{"compound": "Sn2WO5", "space_group": "P21/c", "method": "HSE06", "electronic contribution to the dielectric constant": 5.08, "optical refractive index": 2.25, "Δn": 0.237, "R (below E_g)": 0.148, "electronic polarizability volume [Å³ per formula unit]": 18.0}